Calculated properties

* Au3La4Ge (space group #25): r2SCAN meta-GGA elastic constant (C44) 26.3 GPa, elastic constant (C55) 7.2 GPa, elastic constant (C66) 31.6 GPa
* MnMgBiO6 (space group #2): r2SCAN meta-GGA elastic constant (C11) 273 GPa, elastic constant (C12) 124 GPa, elastic constant (C13) 78.8 GPa, elastic constant (C22) 264 GPa, elastic constant (C23) 86.1 GPa, elastic constant (C33) 140 GPa
* Mg2NbMoO6 (space group R3): r²SCAN+U elastic constant (C11) 303 GPa, elastic constant (C12) 130 GPa, elastic constant (C13) 122 GPa, elastic constant (C33) 272 GPa, elastic constant (C44) 104 GPa, elastic constant (C14) -5.9 GPa
* AgY5S4 (space group #12): r2SCAN meta-GGA elastic constant (C11) 130 GPa, elastic constant (C12) 75.7 GPa, elastic constant (C13) 53.2 GPa, elastic constant (C22) 150 GPa, elastic constant (C23) 40.9 GPa, elastic constant (C33) 153 GPa